Y6As2P3Te in No. 12 was studied in r²SCAN, where its average volume per atom equals 24.5 A^3/atom.
M'-type YbTaO4 (11-1) (outermost layer O, subsurface 2 O) was studied in r²SCAN, where its shift of the outer O atoms toward the vacuum, relative to the slab midplane equals 0.08 angstrom.
Interstitial S in HgZnS2 in P-4m2 (in the growth that favours it most) was studied in r2SCAN with HSE06 band edges, where its formation energy with the Fermi level at midgap equals 1.61 eV.
Rb2U3O8(TeO3)2 in No. 2 was studied in r²SCAN, where its m*h (7° off [1−10]) equals 3.5 mₑ, its m*h (8° off [110]) equals 5.0 mₑ and its hole effective mass at 10° from the normal to the ab plane equals 6.7 mₑ.
Within r²SCAN, Y2CuSn intermetallic in No. 38 is found to have a L* value of 75, a colour parameter a* of -1, a b* of 15 and a C* value in CIELAB color space of 15.
hexagonal SrAgP(0001) deposited on cubic Xe(111) was studied in r2SCAN+rVV10, where its work of interfacial separation equals 0.21 J/m² and its shortest distance across the interface equals 3.60 angstrom.
the Nb(100)/monolayer InSe contact was studied in r2SCAN+rVV10 (remark: the sheet didn't stay whole), where its unrelaxed work of separation W_sep equals 4.712 J/m², its interlayer distance equals 1.643 angstrom, its contact work function equals 3.620 eV and its ΔE_vac on adding the sheet equals 1.492 eV.
In2Se2S in No. 169 was studied in HSE06, where its computed band gap equals 2.20 eV.
Within r2SCAN+rVV10, SiO2(100) [I-42d] deposited on α-GaF3(10-14) is found to have a shortest distance across the interface of 1.61 angstrom.
Within HSE06+SOC, electrons in the conduction band of rubidium tin oxide Rb2Sn2O3 in No. 166 is found to have a maximum S²σ/τ at 300 K of 4.1 ×10¹⁰ W/(m K² s), a maximum S²σ/τ at 600 K of 15 ×10¹⁰ W/(m K² s) and a maximum S²σ/τ at 900 K of 32 ×10¹⁰ W/(m K² s).
P on S's site in KCuS in Pnma (in the growth that favours it most) was studied in r2SCAN+rVV10 with HSE06 band edges, where its formation energy with the Fermi level at midgap equals 1.74 eV.
the zirconium titanium selenide ZrTi2Se6 in No. 12 was studied in vdW-DF3-opt1, where its density of states within about 0.2 eV of the Fermi energy equals 0.222 states/eV per atom.
CsIn(HPO4)2 in No. 2 was studied in r²SCAN, where its low-frequency dielectric constant equals 7.2.
Within PET-OMAD-S (machine-learned potential), ZnInAlSe3S in No. 1 is found to have a polycrystalline shear wave velocity of 2.147 km s⁻¹ and a Debye temperature from elastic wave velocities of 244.8 K.
Li2MgPd2ZnGa2 in No. 115 was studied in r²SCAN, where its Drude plasma frequency equals 7.47 eV, its root-mean-square Fermi velocity equals 10.5 ×10⁵ m/s, its electrical resistivity times electron MFP equals 9.48 ×10⁻¹⁶ Ω m², its minimum plasma frequency equals 6.93 eV, its plasma frequency along the direction where it is highest equals 7.73 eV and its ρλ product along the best axis equals 8.88 ×10⁻¹⁶ Ω m².
Within r²SCAN, Lu2BiSbO6 in No. 146 is found to have a lowest q = 0 optical phonon frequency ν_opt (minus sign if imaginary) of 44.91 cm⁻¹, a mean electronic dielectric constant ε∞ of 4.058, a n_avg (long-wavelength limit, mean over directions) of 2.014 and a birefringence n∥ − n⊥ relative to the optic axis of -0.052.